[hybrid DFT (HSE06)] 2H-WSe2, W-site vacancy paired with a Se-site vacancy (V_W–V_Se) (remark: shallow levels aren't counted): highest stable charge = 0 e